Simulation summary

* ZnMn2O4 in I41/a: r²SCAN+U mean Bader charge (Zn) 1.35 e, mean Bader charge (Mn) 1.82 e, mean Bader charge (O) -1.25 e
* Sn$_3$CoY$_3$ in C2/m: r2SCAN meta-GGA mean Bader charge (Y) 1.56 e, mean Bader charge (Co) -0.69 e, mean Bader charge (Sn) -1.33 e
* RhZnMgO$_4$ in Imma: r2SCAN meta-GGA mean Bader charge (Mg) 1.75 e, mean Bader charge (Zn) 1.34 e, mean Bader charge (Rh) 1.60 e, mean Bader charge (O) -1.17 e
* Mn$_2$ScYGe$_2$C in Cm: r2SCAN meta-GGA mean Bader charge (Y) 1.72 e, mean Bader charge (Sc) 1.65 e, mean Bader charge (Mn) 0.44 e, mean Bader charge (Ge) -1.21 e, mean Bader charge (C) -1.83 e